{"compound": "trigonal Ga6Te2SSe3", "space_group": "P321, trigonal", "method": "PET-OMAD-S+D3(BJ) (machine-learned potential)", "unit cell volume (Z = 2) [Å³]": 581.4}
{"compound": "rhombohedral KMg2Cd2As3", "space_group": "R-3m, rhombohedral", "method": "mBEEF", "unit cell volume (hexagonal axes, Z = 3) [Å³]": 617.5, "volume per atom [Å³]": 25.73}
{"compound": "pyrite-type PtBi2", "space_group": "Pa-3", "method": "SevenNet-l3i5 (machine-learned potential)", "unit cell volume (Z = 4) [Å³]": 318.2, "volume per atom [Å³]": 26.52}
{"compound": "monoclinic W3Mo5N8", "space_group": "C2/m, monoclinic", "method": "r2SCAN", "unit cell volume [Å³]": 320.6, "number of formula units Z": 2}
{"compound": "rock-salt CdS", "space_group": "Fm-3m, cubic", "method": "PBE", "unit cell volume (8 atoms) [Å³]": 166.4}
{"compound": "rhombohedral Bi3Sb5", "space_group": "R3m, rhombohedral", "method": "MACE-MPA-0 (machine-learned potential)", "unit cell volume (hexagonal axes, Z = 3) [Å³]": 821.6, "volume per atom [Å³]": 34.24}
{"compound": "trigonal Cd2STe", "space_group": "P3m1, trigonal", "method": "rSCAN", "unit cell volume [Å³]": 120.4, "number of formula units Z": 1}
{"compound": "Ba2Ca2Zn2BiAs3", "space_group": "Cm", "method": "r2SCAN", "unit cell volume [Å³]": 571.0, "number of atoms in the cell": 20}
{"compound": "rhombohedral Cu2TaNbO6", "space_group": "R3, rhombohedral", "method": "MACE-MPA-0 (machine-learned potential)", "remark": "doubtful", "unit cell volume (hexagonal axes) [Å³]": 344.3, "number of formula units Z": 3, "volume per atom [Å³]": 11.48}
{"compound": "CrReO5", "space_group": "P4/n", "method": "r2SCAN", "unit cell volume [Å³]": 172.9, "number of formula units Z": 2, "volume per atom [Å³]": 12.35}
{"compound": "Al5P3As2", "space_group": "Imm2", "method": "PBEsol", "unit cell volume [Å³]": 427.5, "number of formula units Z": 2}
{"compound": "tetragonal Sn4BiTe5", "space_group": "I4/m, tetragonal", "method": "PET-MAD-S 1.6 (machine-learned potential)", "unit cell volume [Å³]": 658.1, "number of formula units Z": 2, "volume per atom [Å³]": 32.91}
{"compound": "tetragonal MgHgSnPbP4", "space_group": "I-4, tetragonal", "method": "HISS+SOC", "unit cell volume (Z = 2) [Å³]": 402.8}
{"compound": "tetragonal Ba5Hg3O", "space_group": "P4/mmm, tetragonal", "method": "r²SCAN+rVV10", "unit cell volume (Z = 3) [Å³]": 918.5, "volume per atom [Å³]": 34.02}
{"compound": "LaGaO3", "space_group": "Imma", "method": "MACE-MPA-0 (machine-learned potential)", "unit cell volume [Å³]": 242.9, "number of atoms in the cell": 20}
{"compound": "tetragonal Cu2ZnPbS4", "space_group": "P-42m, tetragonal", "method": "PBEsol", "unit cell volume (8 atoms) [Å³]": 161.7}
{"compound": "Cu2Hg2In2Te3S3", "space_group": "P1", "method": "r²SCAN+D4", "unit cell volume [Å³]": 321.8, "number of formula units Z": 1}
{"compound": "orthorhombic Cu2MnO4", "space_group": "Fdd2, orthorhombic", "method": "r²SCAN+U", "unit cell volume (Z = 8) [Å³]": 621.0}
{"compound": "orthorhombic Cd3Mg2Se5", "space_group": "Imm2, orthorhombic", "method": "PBEsol", "unit cell volume [Å³]": 547.3, "number of formula units Z": 2}
{"compound": "Sc2ZrMg", "space_group": "Pmm2", "method": "r²SCAN+SOC", "unit cell volume (4 atoms) [Å³]": 94.87, "volume per atom [Å³]": 23.72}
{"compound": "Ba2RuTaO6", "space_group": "P4/mmm", "method": "MACE-MPA-0 (machine-learned potential)", "unit cell volume (10 atoms) [Å³]": 140.2, "volume per atom [Å³]": 14.02}
{"compound": "orthorhombic RbZrTi4NbSi10As2", "space_group": "Imm2, orthorhombic", "method": "r2SCAN", "unit cell volume (38 atoms) [Å³]": 633.5, "volume per atom [Å³]": 16.67}
{"compound": "ScLuTi2O6", "space_group": "P-3m1", "method": "MACE-MPA-0 (machine-learned potential)", "unit cell volume (Z = 1) [Å³]": 120.7, "volume per atom [Å³]": 12.07}
{"compound": "hexagonal NbAl5", "space_group": "P6322, hexagonal", "method": "PBEsol", "unit cell volume (Z = 2) [Å³]": 192.4, "volume per atom [Å³]": 16.03}
{"compound": "trigonal ScPd2AgAl2", "space_group": "P-3m1, trigonal", "method": "r2SCAN", "unit cell volume [Å³]": 98.16, "number of formula units Z": 1}
{"compound": "orthorhombic Ba3CaSe4", "space_group": "Cmmm, orthorhombic", "method": "PBEsol", "unit cell volume [Å³]": 525.0, "number of atoms in the cell": 16, "volume per atom [Å³]": 32.81}
{"compound": "orthorhombic YCuSn2", "space_group": "Cmcm, orthorhombic", "method": "r2SCAN", "unit cell volume (Z = 4) [Å³]": 364.5, "volume per atom [Å³]": 22.78}
{"compound": "hexagonal Ta5P6", "space_group": "P63/mcm, hexagonal", "method": "PBEsol", "unit cell volume [Å³]": 359.0, "number of atoms in the cell": 22}
{"compound": "ZrGeO4", "space_group": "Cmmm", "method": "rigid-ion Morse (force field)", "unit cell volume [Å³]": 132.7, "number of formula units Z": 2}
{"compound": "cubic Hf3TaN", "space_group": "Pm-3m, cubic", "method": "MS0", "unit cell volume [Å³]": 85.45, "number of formula units Z": 1}
{"compound": "half-Heusler ScPtSb", "space_group": "F-43m, cubic", "method": "r2SCAN", "unit cell volume (12 atoms) [Å³]": 256.3}
{"compound": "tetragonal LaYN2", "space_group": "P4/mmm, tetragonal", "method": "PBEsol", "unit cell volume [Å³]": 65.15, "number of atoms in the cell": 4}